r2SCAN+rVV10 run on Cd₂Nb₂S₇ [C2/m] (remark: doubtful: it includes the strain energy of another functional's geometry) finished: E_form = -0.8 eV/atom